formula & symmetry & case & method & remark & result \\
\hline
Ba4Mo2TcO12 & R-3m & bands: r2scan, kelvin: 600 & r2SCAN+DMFT on the frontier bands at 600 K & - & single-axis instantaneous local moment (frontier-band DMFT) 2.98 μB \\
HfW₇ & No. 229 & (321) surface plane & r2SCAN & - & surface energy γ 3.5 J/m^2 \\
FrAgCu₂Se₂ & No. 12 & -1% biaxial strain in the (010) plane & PBEsol & without LO-TO splitting & highest Γ-point phonon frequency 332 cm^-1 \\
Ba₃GeS₅ & No. 140 & at 300 K & r2SCAN+rVV10 & - & lattice thermal conductivity 0.78 W/(m K); κL (isotopically pure) 0.79 W/(m K); lattice thermal conductivity at a grain size of 100 nm 0.69 W/(m K); phonon thermal diffusivity Dph 0.55 mm²/s; isochoric volumetric heat capacity 1.43 MJ/(m³ K); heat-capacity-weighted anharmonic linewidth-to-frequency ratio in percent 5.4 \\